Computed values

## orthorhombic Rb$_{2}$Sr(O$_{2}$)$_{2}$ [Fddd, No. 70]
DFT-r2SCAN results
cell volume (Z = 8): 1199 Å³
volume per atom: 21.41 Å³